Crystal  Symmetry  Method  Electronic permittivity  Ionic permittivity  Refractive index  Birefringence  Reflectance below the gap  Electronic polarisability [Å³ per formula unit]
lead vanadium oxide (Pb3V2O8)  P21/c  r2SCAN meta-GGA  4.99  41.6  2.23  0.104  0.146  27.5